Al2 O11 Si2 Sn2 (P-1, triclinic) / rVV10 / mass density 3.551 g/cc / mean NN distance 1.718 Å / lattice constant a 5.362 Å / b lattice parameter 5.471 Å / lattice parameter c 9.520 Å / mean bond length at the Si site for 4-fold coordination 1.649 Å